DFT results

Task: estimate the CHGNet 0.3.0 (machine-learned potential) result for FeO [P4_2/mmc] (remark: not the ground state).
Answer: volume of the conventional unit cell (4 atoms) 50.88 Å³ and volume per atom 12.72 Å³

Task: estimate the r2SCAN result for KSbF6 [R-3m].
Answer: unit cell volume (hexagonal axes) 370.6 Å³, number of formula units Z 3 and volume per atom 15.44 Å³

Q: What does LDA give for rock-salt MgSe?
A: The volume of the unit cell (8 atoms) is 161.3 Å³ and the volume per atom is 20.16 Å³.

Q: What does r2SCAN give for CaCdO2 [R-3m]?
A: The volume of the conventional unit cell (hexagonal axes) is 160.0 Å³, the number of formula units Z is 3 and the volume per atom is 13.33 Å³.

Task: estimate the HSE06 result for CoInAlSe4 [I-4].
Answer: cell volume V 365.9 Å³, number of formula units Z 2 and volume per atom 26.14 Å³

Task: estimate the r2SCAN result for SrZnSbAs [Pnma].
Answer: conventional cell volume 407.0 Å³ and number of atoms in the cell 16

Task: estimate the r2SCAN result for Ru3NiPt2Al6 [Cmmm].
Answer: unit cell volume (24 atoms) 320.3 Å³

Q: What does rVV10 give for LuBrI2 [P2_1/m]?
A: The unit-cell volume (Z = 2) is 290.8 Å³.

Task: estimate the r2SCAN result for L21 ScPd2Ga.
Answer: cell volume V 254.4 Å³, number of atoms in the cell 16 and volume per atom 15.90 Å³

Q: What does PET-OMAD-S+D3(BJ) (machine-learned potential) give for Ru4GeSi3 [R3]?
A: The unit cell volume (hexagonal axes) is 306.1 Å³, the number of formula units Z is 3 and the volume per atom is 12.75 Å³.

Task: estimate the r2SCAN result for Y23ScFeSi7 [P1].
Answer: unit-cell volume (32 atoms) 887.4 Å³

Q: What does PBE give for Hf2ZrSiO8 [Pmm2]?
A: The cell volume V is 130.5 Å³ and the number of atoms in the cell is 12.

Task: estimate the r2SCAN+rVV10 result for Sc6Bi5Sb [C2/m].
Answer: volume of the conventional unit cell (Z = 2) 636.0 Å³

Task: estimate the PBEsol result for CaF2-type PtGa2.
Answer: cell volume (Z = 4) 208.8 Å³ and volume per atom 17.40 Å³

Task: estimate the r2SCAN result for LaAu2Sn2 [P2_1/m].
Answer: volume of the unit cell 245.1 Å³ and number of formula units Z 2

Task: estimate the r2SCAN result for La2Zn6Ga3 [P-62m].
Answer: conventional cell volume (11 atoms) 214.8 Å³

Task: estimate the r2SCAN+rVV10 result for C8H11N4NaO8 [P-1].
Answer: unit cell volume 577.3 Å³, number of atoms in the cell 64 and volume per atom 9.020 Å³

Q: What does r2SCAN give for Mg2Pt2BiSb [I-42d]?
A: The conventional cell volume (Z = 4) is 520.1 Å³.

Q: What does r2SCAN give for Na3Ge5TaO14 [P321]?
A: The cell volume (23 atoms) is 296.9 Å³.

Q: What does r2SCAN give for BaZnSbF7 [P2_1/c]?
A: The unit cell volume is 586.4 Å³ and the number of atoms in the cell is 40.

Task: estimate the r2SCAN result for tetragonal As2O5.
Answer: conventional cell volume (28 atoms) 344.4 Å³

Task: estimate the r2SCAN+U+rVV10 result for RbNiI3 [P63/mmc].
Answer: cell volume V (Z = 2) 357.5 Å³ and volume per atom 35.75 Å³

Q: What does PBEsol give for VRu2NbO8 [Pm]?
A: The unit cell volume is 126.7 Å³ and the number of atoms in the cell is 12.

Task: estimate the PET-OMAD-S (machine-learned potential) result for SnPtGe [F-43m].
Answer: unit cell volume 243.3 Å³, number of atoms in the cell 12 and volume per atom 20.28 Å³

Task: estimate the r2SCAN result for TaBeB [Pmmm].
Answer: volume of the unit cell (Z = 2) 59.40 Å³

Q: What does mBEEF give for Ta2PdAuAl2 [C2/m]?
A: The unit cell volume is 185.3 Å³ and the number of formula units Z is 2.

Task: estimate the PET-OMAD-S (machine-learned potential) result for GaAl4As2Sb3 [I-4m2].
Answer: unit-cell volume 530.2 Å³, number of formula units Z 2 and volume per atom 26.51 Å³

Task: estimate the PET-OMAD-S (machine-learned potential) result for hexagonal diamond (C).
Answer: conventional cell volume (4 atoms) 22.56 Å³

Task: estimate the MACE-MPA-0 (machine-learned potential) result for RhCo4 [I4/mmm].
Answer: conventional cell volume (10 atoms) 117.2 Å³

Q: What does GFN1-xTB (tight binding) give for B2NAs [Pm]?
A: The unit cell volume is 118.9 Å³ and the number of formula units Z is 3.

Task: estimate the GFN1-xTB (tight binding) result for Pd [Fm-3m].
Answer: volume of the unit cell 63.30 Å³ and number of atoms in the cell 4

Task: estimate the r2SCAN result for Nb2In [I4/mmm].
Answer: unit cell volume 116.1 Å³ and number of atoms in the cell 6